Computed values

Calculations on the (011) surface plane of Co-Pt-Al compound CoPtAl (space group Cmcm, No. 63) with r2SCAN (remark: perhaps lowered by a distortion) yield a surface energy γ of 1.85 J/m^2.

With r2SCAN, we obtain for the (110) surface plane of Mo-Rh-Al compound MoRh2Al (space group P4/mmm, No. 123) (film 6.0 angstroms in thickness) a surface energy γ of 2.64 J/m^2.

Calculations on the (103) surface plane of calcium beryllium arsenide CaBe2As2 (space group I4/mmm, No. 139) with r2SCAN+rVV10 yield a surface energy γ of 0.59 J/m^2.

Calculations on the (112) surface plane of iron rhodium germanide Fe6RhGe (space group P4/mmm, No. 123) with r2SCAN yield a surface energy γ of 2.06 J/m^2.

With r2SCAN, we obtain for the (001) surface of NaLaTa2O7 (space group I-4m2) a surface energy γ of 0.57 J/m^2.

Calculations on the (112) surface plane of Y-Pd-Bi compound Y3Pd12Bi (space group P4/mmm, No. 123) with r2SCAN yield a surface energy γ of 1.50 J/m^2.

Calculations on the (20-21) surface plane of CrN2 (chromium dinitride) (space group P63/mmc, No. 194) (spin-restricted) with r2SCAN yield a surface energy γ of 2.93 J/m^2.

With r2SCAN+SOC, we obtain for the (101) surface plane of Mg-Pd-Al compound MgPd5Al4 (space group P4/mmm, No. 123) (film 8.9 angstroms in thickness) (remark: doubtful: it includes the strain energy of another functional's geometry) a surface energy γ of 1.82 J/m^2.